DFT results

With r²SCAN, we obtain for MgZnW2N4 [P-3m1] an electron Fröhlich parameter α_e of 0.757, an E_b (electron polaron) of 27 meV, an electron polaron effective mass of 0.64 m_e, a Fröhlich α (holes) of 0.709, a hole polaron binding energy of 26 meV and a polaron effective mass m_p* (holes) of 0.55 m_e.

Calculations on BaSb2B4O12 [C2/c] with r²SCAN yield an electron Fröhlich parameter α_e of 3.42, an E_b (electron polaron) of 173 meV, an electron polaron effective mass of 1.5 m_e, a Fröhlich α (holes) of 8.24 and a mean longitudinal optical phonon energy of 48 meV.

Calculations on LiMgAsO4 [Pnma] with r²SCAN yield an electron Fröhlich parameter α_e of 2.19, an E_b (electron polaron) of 164 meV, an electron polaron effective mass of 0.78 m_e, a Fröhlich α (holes) of 5.33, a hole polaron binding energy of 423 meV and a mean longitudinal optical phonon energy of 73 meV.

With r²SCAN, we obtain for LiAlSe2 [Pna21] an electron Fröhlich parameter α_e of 0.674, an E_b (electron polaron) of 33 meV, a Fröhlich α (holes) of 1.40, a hole polaron binding energy of 70 meV and a mean longitudinal optical phonon energy of 49 meV.